First-principles data

Q: What does HSE06 give for the (F_O + F_O) complex in theta-Al2O3 (space group #12)?
A: The binding energy Eb (F_O¹⁺ + F_O¹⁺ → (F_O-F_O)²⁺, energy cost of separating the pair) is -0.39 eV, the binding energy Eb (F_O¹⁻ + F_O¹⁺ → (F_O-F_O)⁰, energy cost of separating the pair) is 1.18 eV, the binding energy Eb (F_O¹⁻ + F_O⁰ → (F_O-F_O)¹⁻, energy cost of separating the pair) is 1.35 eV and the binding energy Eb (F_O¹⁻ + F_O¹⁻ → (F_O-F_O)²⁻, energy cost of separating the pair) is 0.72 eV.

Q: What does HSE06 give for F on O's site next to Si on Y's site in cubic Y2O3 (space group Ia-3)?
A: The binding energy Eb (Fermi level at the host's own trapped hole's level, energy cost of separating the pair) is 0.12 eV, the binding energy Eb (Fermi level in the middle of the gap, energy cost of separating the pair) is 0.34 eV and the binding energy Eb (neutral pair from neutral constituents, energy cost of separating the pair) is 1.80 eV.

Q: What does HSE06 give for the (As_N + O_N) complex in alpha-GaN?
A: The binding energy Eb (As_N¹⁺ + O_N¹⁺ → (As_N-O_N)²⁺, energy cost of separating the pair) is -0.26 eV and the binding energy Eb (As_N⁰ + O_N¹⁺ → (As_N-O_N)¹⁺, energy cost of separating the pair) is 0.08 eV.

Task: estimate the HSE06 result for C on Si's site next to Mg on Si's site in alpha-quartz SiO2 (space group P3221) (remark: C_Si–Mg_Si can rearrange into a lower defect; the host may rearrange around Mg_Si(0)).
Answer: binding energy Eb (neutral pair from neutral constituents, energy cost of separating the pair) 1.53 eV